monoclinic Ga$_3$AlN$_4$ (space group Pm) by r2SCAN+rVV10 => magnetic moment per formula unit 0.00 μB
rhombohedral PtHfSe$_2$S$_2$ (space group R$\bar{3}$m) by r2SCAN+D4 => magnetic moment per formula unit 0.00 μB
monoclinic KScV$_3$O$_5$ (space group P2/m) by r2SCAN+U (remark: the magnetic order is undecided) => magnetic moment per formula unit 1.5 μB
Ni2In-type MnNiSi by HISS (remark: other calculations of this phase find no net moment) => magnetic moment per formula unit 3.96 μB
LiRuF6 (space group R-3) by M11 (remark: other calculations of this phase find no net moment) => magnetic moment per formula unit 3.00 μB
MgHf4N5 (space group I4/m) by PBEsol => magnetic moment per formula unit 0.00 μB
orthorhombic MoFe$_2$B$_4$ (space group Immm) by LDA (remark: other calculations of this phase find no net moment) => magnetic moment per formula unit 1.19 μB
VWO4 (space group Pc) by PBE => magnetic moment per formula unit 1.01 μB
trigonal NaSbF$_6$ (sodium hexafluoroantimonate(V)) (space group P312) by HSE06 => magnetic moment per formula unit 0.00 μB
hexagonal Ba$_4$Co$_2$AuZn (space group P$\bar{6}$m2) by r2SCAN+rVV10 (remark: another spin order may be lower) => magnetic moment per formula unit 3.22 μB
NaTlUBr6 (space group P-31c) by r2SCAN+U => magnetic moment per formula unit 2.00 μB
BeHCl (space group I212121) by r2SCAN => magnetic moment per formula unit 0.00 μB
BaPtH3 (space group I4/mmm) by r2SCAN+rVV10 => magnetic moment per formula unit 0.00 μB
LaBeB (space group P-6m2) by r2SCAN => magnetic moment per formula unit 0.14 μB
tetragonal Mg$_2$Sc$_6$FeCo$_3$ (space group I4mm) by r2SCAN (remark: another spin order may be lower) => magnetic moment per formula unit 1.29 μB
tetragonal Cr$_2$SiO$_4$ (chromium(II) orthosilicate) (space group I4$_1$/amd) by r2SCAN+rVV10 => magnetic moment per formula unit 0.00 μB
tetragonal FeCo$_3$PtNi$_3$ (space group P$\bar{4}$m2) by WC (remark: another spin order may be lower) => magnetic moment per formula unit 9.72 μB
Tl3Cd2VF9 (space group P-3m1) by r2SCAN+U => magnetic moment per formula unit 3.0 μB
SrCaRu2O6 (space group I-42m) by PBEsol (remark: another spin order may be lower) => magnetic moment per formula unit 3.30 μB
cubic Cs$_2$CaVF$_6$ (space group Fm$\bar{3}$m) by r2SCAN+U (remark: the magnetic order is undecided) => magnetic moment per formula unit 0.00 μB
orthorhombic HfNb$_2$Mo (space group Immm) by r2SCAN => magnetic moment per formula unit 0.00 μB
Si2CO6 (space group Ima2) by r2SCAN+rVV10 => magnetic moment per formula unit 0.00 μB
LaAu11Al (space group C2/m) by r2SCAN => magnetic moment per formula unit 0.00 μB
rhombohedral ZrTi$_4$C$_5$ (space group R$\bar{3}$m) by r2SCAN => magnetic moment per formula unit 0.00 μB